DFT results

## tetragonal Bi1 Mg1 O6 Sb1 [P4₂nm]
DFT (PBEsol) results
cell volume V (18 atoms): 217.0 Å³

## Ta2Ni3S8 [Pbam]
DFT (r2SCAN) results
unit cell volume (26 atoms): 491.7 Å³

## orthorhombic Ge1 Hf1 S3 [Pnma]
r2SCAN+rVV10 results
cell volume (20 atoms): 459.6 Å³
volume per atom: 22.98 Å³

## tetragonal Mo1 N1 Zr1 [P4/nmm]
r2SCAN-L results
cell volume: 81.28 Å³
number of formula units Z: 2